Formula & Space group & Theory & Result \\
\hline
Rb2HfO3 & Pnma & r2SCAN & volume 19 Å³/atom \\
rhombohedral alumina(0001) covered by indium monoselenide (0001) (P6₃/mmc) & - & r2SCAN+rVV10 & work of separation 0.371 J/m²; shortest distance across 2.79 Å; interface dipole -0.295 eV \\
CSi₄ & Imm2 & PBEsol & volume 15 Å³/atom \\
HgPoSe₂ & C2/m & rVV10 & shear modulus (Hill average) 15.20 GPa; Young's modulus (Hill average) 39.30 GPa; Poisson's ratio (Hill average) 0.293 \\